First-principles data

formula	symmetry	system	functional	charge-state transition level (+1/0) referenced to the VBM [eV]	donor ionization energy (+1/0) [eV]	acceptor ionization energy (0/-1) [eV]	charge-state transition level (0/-1) under the CBM [eV]
boron subarsenide	R-3m, #166	sulfur-for-arsenic substitution	r2SCAN with HSE06 band edges	1.96	1.45	3.04	0.36